DFT results

crystal; symmetry; theory; result
monoclinic Y6NiSe3S2; C2/m, No. 12; r2SCAN meta-GGA; unit-cell volume (24 atoms) 552.2 Å³
rhombohedral In7PAs6; R3m, No. 160; GFN1-xTB (tight binding); "unit-cell volume (hexagonal axes) 1171 Å³; number of formula units Z 3"
monoclinic NbV3Pd8; C2/m, No. 12; HSE06 hybrid DFT; unit-cell volume (Z = 2) 344.9 Å³
ZrNbV2Ge2; P4mm; DFT (PBEsol); unit-cell volume (Z = 1) 94.17 Å³